Calculated properties

When the Cu interstitial (Cu(i)) in orthorhombic molybdenum trioxide (No. 33) is calculated with r²SCAN with HSE06 band edges (remark: further charges may be stable), the unpaired electron number in the q = +3 state is 0.00, the unpaired electron number in the q = +2 state is 1 and the unpaired electron number in the q = +1 state is 0.00.
We ran r²SCAN with HSE06 band edges on a vacancy on the Ga sublattice (V(Ga)) in orthorhombic ZnGaON (No. 29) (in equilibrium with the host's decomposition products) (remark: further charges may be stable) and found that its E_f(q = -3, EF = E_VBM) is 13.65 eV.
When MoGeBi (Ama2) is calculated with r²SCAN+rVV10, the ρ_calc is 9.70 g/cm3, the energy above the convex hull of competing phases is 73 meV per atom, the cohesive energy of the solid is 4.25 eV atom⁻¹ and the DOS at EF is 0.27 per eV per atom.
We ran r²SCAN+rVV10 on Sn2S3(001) covered by Ta2C(01-11) and found that its shortest interatomic distance across the interface is 2.40 Å and its interface dipole potential is -0.59 eV.